Formula & Functional & Remark & eWF [eV] \\
\hline
interface between Zn$_{3}$Ta and amorphous ZrO$_{2}$ & r²SCAN & a learned potential made the glass; this method failed a lab check: effective work function on HfO₂ & 3.92 \\